When rhombohedral ZnO (zinc oxide) (space group R3m) is calculated with PET-MAD-S 1.6 (machine-learned potential), the cell volume V (hexagonal axes, 18 atoms) is 212.4 Å³.

We ran PET-MAD-S 1.6 (machine-learned potential) on monoclinic Zn2SnAs3 (space group Cc) and found that its cell volume V is 578.2 Å³ and its number of atoms in the cell is 24.

We ran PBE on tetragonal WNi2Ir (space group I-4m2) and found that its cell volume V is 104.1 Å³ and its number of formula units Z is 2.

We ran PBEsol on hexagonal RbAg4In6 (space group P-6m2) and found that its cell volume V is 258.5 Å³, its number of atoms in the cell is 11 and its volume per atom is 23.50 Å³.

When Ga2Al2AsSb3 (space group R3m) is calculated with PET-OMat-S (machine-learned potential), the cell volume V (hexagonal axes) is 681.7 Å³, the number of atoms in the cell is 24 and the volume per atom is 28.40 Å³.

When hexagonal Ag2B (space group P6_3/mmc) is calculated with PET-OMat-S (machine-learned potential), the cell volume V (6 atoms) is 86.67 Å³.

When rhombohedral BeZn3S2Se2 (space group R3m) is calculated with vdW-DF-cx, the cell volume V (hexagonal axes, 24 atoms) is 473.1 Å³.

We ran HSE06 on orthorhombic Sc2Zn3Si (space group Fmmm) and found that its cell volume V (48 atoms) is 818.4 Å³ and its volume per atom is 17.05 Å³.

We ran PBEsol on LaPt5 (space group P6/mmm) and found that its cell volume V is 109.5 Å³, its number of formula units Z is 1 and its volume per atom is 18.26 Å³.

We ran MS-PBEl on Zr2CoAs2 (space group P63/mmc) and found that its cell volume V (Z = 2) is 173.0 Å³.

When trigonal PdPtSbP (space group P3m1) is calculated with PET-OMAD-S (machine-learned potential), the cell volume V is 72.21 Å³, the number of formula units Z is 1 and the volume per atom is 18.05 Å³.

We ran PBE on Co3CAs (space group Cmcm) and found that its cell volume V (Z = 4) is 209.6 Å³ and its volume per atom is 10.48 Å³.